{"compound": "Ir1 Rh1 Sn1 Zn1", "space_group": "F-43m, #216", "method": "r²SCAN", "unscreened plasma energy of free electrons [eV]": 4.97, "lowest plasmon [eV]": 18.27, "sunlight absorbed by an opaque piece [%]": 46, "daylight through a 10 nm film [%]": 26, "mean interband ε2 from 800 to 2500 nm": 22}
{"compound": "Ta5 Ti1 W6", "space_group": "Immm, #71", "method": "r²SCAN", "unscreened plasma energy of free electrons [eV]": 7.00, "least unscreened plasma energy over polarisations [eV]": 6.61, "lowest plasmon [eV]": 23.92, "plasmonic quality −ε1/ε2 at 633 nm": 0.15, "sunlight absorbed by an opaque piece [%]": 35, "daylight through a 10 nm film [%]": 29}
{"compound": "Hf4 In1 Te8", "space_group": "R-3m, #166", "method": "r²SCAN+rVV10", "unscreened plasma energy of free electrons [eV]": 2.15, "least unscreened plasma energy over polarisations [eV]": 0.67, "lowest plasmon [eV]": 0.71, "width of clear window above plasmon [eV]": 0.00, "sunlight absorbed by an opaque piece [%]": 62, "daylight through a 10 nm film [%]": 48}
{"compound": "La1 P3 Ru4", "space_group": "P4/mmm, #123", "method": "r²SCAN", "unscreened plasma energy of free electrons [eV]": 4.29, "least unscreened plasma energy over polarisations [eV]": 3.78, "lowest plasmon [eV]": 20.37, "sunlight absorbed by an opaque piece [%]": 44, "daylight through a 10 nm film [%]": 29, "width of hyperbolic range [eV]": 0.00}
{"compound": "Gd2 Hf1 N3", "space_group": "P-3m1, #164", "method": "r²SCAN", "unscreened plasma energy of free electrons [eV]": 4.70, "least unscreened plasma energy over polarisations [eV]": 3.56, "lowest plasmon [eV]": 1.87, "interband onset [eV]": 0.33, "width of clear window above plasmon [eV]": 0.52, "sunlight absorbed by an opaque piece [%]": 49}
{"compound": "La2NiPdGe4", "space_group": "Amm2", "method": "r²SCAN", "unscreened plasma energy of free electrons [eV]": 4.17, "least unscreened plasma energy over polarisations [eV]": 2.88, "lowest plasmon [eV]": 14.39, "sunlight absorbed by an opaque piece [%]": 45, "daylight through a 10 nm film [%]": 29, "width of hyperbolic range [eV]": 0.00}
{"compound": "La1 Pd2 Zn3", "space_group": "P6/mmm, #191", "method": "r²SCAN", "unscreened plasma energy of free electrons [eV]": 5.57, "least unscreened plasma energy over polarisations [eV]": 4.35, "plasmonic quality −ε1/ε2 at 633 nm": 1.1, "sunlight absorbed by an opaque piece [%]": 33, "daylight through a 10 nm film [%]": 47, "mean interband ε2 from 800 to 2500 nm": 31}
{"compound": "Ag1 Mg1 Te2", "space_group": "Amm2, #38", "method": "r²SCAN+rVV10", "unscreened plasma energy of free electrons [eV]": 3.52, "least unscreened plasma energy over polarisations [eV]": 1.76, "lowest plasmon [eV]": 2.34, "width of clear window above plasmon [eV]": 0.00, "sunlight absorbed by an opaque piece [%]": 61, "daylight through a 10 nm film [%]": 79}
{"compound": "Cu3Au12In", "space_group": "P4/mmm", "method": "r²SCAN", "unscreened plasma energy of free electrons [eV]": 7.03, "least unscreened plasma energy over polarisations [eV]": 6.77, "plasmonic quality −ε1/ε2 at 633 nm": 2.4, "sunlight absorbed by an opaque piece [%]": 22, "daylight through a 10 nm film [%]": 51, "width of hyperbolic range [eV]": 0.00}
{"compound": "Ge1 Sc1 Zn1", "space_group": "P6_3/mmc, #194", "method": "r²SCAN", "unscreened plasma energy of free electrons [eV]": 2.48, "least unscreened plasma energy over polarisations [eV]": 1.85, "lowest plasmon [eV]": 15.32, "sunlight absorbed by an opaque piece [%]": 46, "daylight through a 10 nm film [%]": 21, "width of hyperbolic range [eV]": 0.04}
{"compound": "SrPtIn5", "space_group": "P4/mmm", "method": "r²SCAN", "unscreened plasma energy of free electrons [eV]": 5.40, "least unscreened plasma energy over polarisations [eV]": 4.98, "lowest plasmon [eV]": 11.59, "plasmonic quality −ε1/ε2 at 633 nm": 0.73, "sunlight absorbed by an opaque piece [%]": 30, "daylight through a 10 nm film [%]": 22}
{"compound": "Cr1 Ni1", "space_group": "P4/mmm, #123", "method": "r²SCAN", "unscreened plasma energy of free electrons [eV]": 4.16, "least unscreened plasma energy over polarisations [eV]": 3.72, "lowest plasmon [eV]": 10.92, "sunlight absorbed by an opaque piece [%]": 39, "daylight through a 10 nm film [%]": 10, "width of hyperbolic range [eV]": 0.00}
{"compound": "Cu1 Pd3 Si2 Sr2", "space_group": "P3m1, #156", "method": "r²SCAN", "unscreened plasma energy of free electrons [eV]": 5.72, "least unscreened plasma energy over polarisations [eV]": 1.16, "lowest plasmon [eV]": 12.13, "plasmonic quality −ε1/ε2 at 633 nm": 0.83, "sunlight absorbed by an opaque piece [%]": 36, "daylight through a 10 nm film [%]": 51}
{"compound": "As1 Hf1 Ni1 Zr1", "space_group": "P2_1/m, #11", "method": "r²SCAN", "unscreened plasma energy of free electrons [eV]": 2.90, "least unscreened plasma energy over polarisations [eV]": 1.83, "lowest plasmon [eV]": 18.06, "sunlight absorbed by an opaque piece [%]": 49, "daylight through a 10 nm film [%]": 33, "width of hyperbolic range [eV]": 0.00}
{"compound": "colusite Cu13Ge3WS16", "method": "r²SCAN", "unscreened plasma energy of free electrons [eV]": 1.38, "lowest plasmon [eV]": 19.45, "sunlight absorbed by an opaque piece [%]": 70, "daylight through a 10 nm film [%]": 44, "mean interband ε2 from 800 to 2500 nm": 1.6}
{"compound": "Ti2Cr3Fe", "space_group": "R-3m", "method": "r²SCAN", "unscreened plasma energy of free electrons [eV]": 3.84, "lowest plasmon [eV]": 10.34, "sunlight absorbed by an opaque piece [%]": 38, "daylight through a 10 nm film [%]": 13, "mean interband ε2 from 800 to 2500 nm": 42}
{"compound": "Co1 Pd3", "space_group": "R-3m, #166", "method": "r²SCAN", "unscreened plasma energy of free electrons [eV]": 6.37, "least unscreened plasma energy over polarisations [eV]": 5.10, "lowest plasmon [eV]": 7.92, "plasmonic quality −ε1/ε2 at 633 nm": 0.61, "sunlight absorbed by an opaque piece [%]": 27, "daylight through a 10 nm film [%]": 20}
{"compound": "TiVWIr", "space_group": "F-43m", "method": "r²SCAN", "unscreened plasma energy of free electrons [eV]": 2.79, "lowest plasmon [eV]": 14.08, "plasmonic quality −ε1/ε2 at 633 nm": 0.16, "sunlight absorbed by an opaque piece [%]": 34, "daylight through a 10 nm film [%]": 13, "mean interband ε2 from 800 to 2500 nm": 66}
{"compound": "MgHf2Ag", "space_group": "P4mm", "method": "r²SCAN", "unscreened plasma energy of free electrons [eV]": 3.89, "least unscreened plasma energy over polarisations [eV]": 3.66, "lowest plasmon [eV]": 13.22, "plasmonic quality −ε1/ε2 at 633 nm": 0.08, "sunlight absorbed by an opaque piece [%]": 41, "daylight through a 10 nm film [%]": 19}
{"compound": "C3 Sn1 Zr4", "space_group": "P6_3/mmc, #194", "method": "r²SCAN", "unscreened plasma energy of free electrons [eV]": 3.85, "least unscreened plasma energy over polarisations [eV]": 3.42, "lowest plasmon [eV]": 16.95, "sunlight absorbed by an opaque piece [%]": 47, "daylight through a 10 nm film [%]": 26, "width of hyperbolic range [eV]": 0.00}
{"compound": "Al1 B6 V2", "space_group": "P6/mmm, #191", "method": "r²SCAN", "unscreened plasma energy of free electrons [eV]": 3.48, "least unscreened plasma energy over polarisations [eV]": 3.33, "sunlight absorbed by an opaque piece [%]": 44, "daylight through a 10 nm film [%]": 22, "width of hyperbolic range [eV]": 0.00, "mean interband ε2 from 800 to 2500 nm": 33}
{"compound": "As1 Ba2 Ge3 Pt4", "space_group": "P-4m2, #115", "method": "r²SCAN", "unscreened plasma energy of free electrons [eV]": 4.19, "least unscreened plasma energy over polarisations [eV]": 2.00, "lowest plasmon [eV]": 12.66, "plasmonic quality −ε1/ε2 at 633 nm": 0.44, "sunlight absorbed by an opaque piece [%]": 41, "daylight through a 10 nm film [%]": 36}
{"compound": "Mg1 Sc1 Zn2", "space_group": "Cmcm, #63", "method": "r²SCAN", "unscreened plasma energy of free electrons [eV]": 4.61, "least unscreened plasma energy over polarisations [eV]": 3.89, "lowest plasmon [eV]": 13.19, "plasmonic quality −ε1/ε2 at 633 nm": 0.37, "sunlight absorbed by an opaque piece [%]": 38, "daylight through a 10 nm film [%]": 31}
{"compound": "Sr4Pd3Sn", "space_group": "Pmm2", "method": "r²SCAN", "unscreened plasma energy of free electrons [eV]": 2.81, "least unscreened plasma energy over polarisations [eV]": 1.56, "lowest plasmon [eV]": 6.68, "sunlight absorbed by an opaque piece [%]": 50, "daylight through a 10 nm film [%]": 40, "width of hyperbolic range [eV]": 0.00}